## Ni7Si8 (P2/m)
DFT-r2SCAN results
Ni 3d electron count per atom (filled states): 8.9
centre of gravity of the occupied Ni 3d states with respect to the Fermi energy: -2.86 eV
Si 3p electron count per atom (filled states): 2.9
centre of gravity of the occupied Si 3p states with respect to the Fermi energy: -4.59 eV